DFT results

When MnCo3Ge2 in P-3m1 is calculated with r2SCAN, the highest magnetic moment on any atom is 3.33 μ_B, the J_s is 1.02 T, the spin polarization ratio at the Fermi energy (absolute value) is 58 % and the energy advantage of parallel spin alignment over the best alternative arrangement is 17 meV per magnetic atom.
We ran r2SCAN on the (10-11) facet of Mn4Co3 in R-3 and found that its surface energy is 2.45 J/m².
When Sr2AuO2Br in R-3m is calculated with BEEF-vdW, the c33 is 75.62 GPa, the c44 is 12.84 GPa, the Hill-averaged Poisson ratio is 0.329, the longitudinal sound speed in the polycrystalline material is 3.489 km/s, the v_t (polycrystal) is 1.760 km/s and the Debye temperature derived from elastic moduli is 202.4 K.
When LiY2TaO6 in R3 is calculated with r²SCAN+SOC, the spin-orbit-induced spin splitting in the valence band is 30 meV and the SOC-induced conduction-band spin splitting is 92 meV.
We ran r2SCAN on La2Ir3CuTl4 in P-4m2 and found that its volumetric mass density is 12.60 g/cm3, its mean NN distance is 2.820 angstrom, its a-axis lattice constant is 4.179 angstrom, its c-axis length is 13.09 angstrom and its average first-shell bond length around the Tl site is 2.814 angstrom.
We ran r2SCAN on the (111) facet of beta1-trinickel silicide (top layer Ni3Si, then Ni3Si) and found that its workfunction is 5.08 eV.
When Sr4PbI4 in C2/m (at 300 K) is calculated with r²SCAN+rVV10, the cubic force at classical thermal amplitudes (% of harmonic) is 25, the % of heat-carrying phonon scattering from 4ph processes is 11 and the Wigner coherence term as a percentage of total κ_L is 9.
When a vacant Rb site in RbYS2 in R-3m is calculated with r²SCAN+rVV10 with HSE06 band edges, the unpaired-electron count n_unp at a net charge of +1 is 0.00, the unpaired-electron count n_unp at a net charge of 0 is 1 and the unpaired-electron count n_unp at a net charge of -1 is 0.00.
We ran r2SCAN on copper dissolved at low concentration in Ti3NbC2N2 in R-3m and found that its solution energy of Cu is 2.51 eV, its heat of solution of copper at its solubility limit is 2.51 eV, its volume change per Cu solute atom is 0.6 Å^3 and its excess of the dissolution enthalpy at saturation over its element-referenced value is 0.00 eV.
We ran r2SCAN on Hf8N5 in P-4m2 and found that its volumetric mass density is 13.45 g/cm3, its energy relative to competing phases is 74 meV atom⁻¹, its cohesive energy (E_coh) is 7.30 eV/atom and its DOS at the Fermi level is 0.43 per eV per atom.
We ran HSE06 on the complex formed by Al on the Zr site and La on the Zr site in m-zirconium dioxide and found that its pairing energy (E_F at midgap, positive means attraction) is 0.39 eV and its pairing energy (E_F at the CBM, positive means attraction) is 0.39 eV.
When Ti3Rh2Sn3 in P-62m is calculated with r2SCAN, the bulk modulus B is 133 GPa.
When ordered Ba0.25Sr0.75O in Pm-3m (at 6 GPa) is calculated with LDA, the calculated min. direct gap is 2.137 eV.
We ran r²SCAN+rVV10 on C13H17BrO5S in P21 and found that its nearest-neighbour bond length d(C–H) is 1.08 angstrom, its nearest-neighbour bond length d(C–O) is 1.21 angstrom, its minimum C–C interatomic distance is 1.39 angstrom, its nearest-neighbour bond length d(O–S) is 1.43 angstrom and its nearest-neighbour bond length d(C–Br) is 2.04 angstrom.
We ran r²SCAN+rVV10 on C6H16N6NiS2 in P-1 and found that its C45 is -5.2 GPa, its C46 is -0.4 GPa and its C56 is 5.2 GPa.
We ran MEAM (force field) on Mn5CoNi in R3m (-2% biaxial strain in the (0001) plane) and found that its strain energy E_s is 8.307 meV atom⁻¹ and its mean biaxial stress (tension positive) is -5.849 GPa.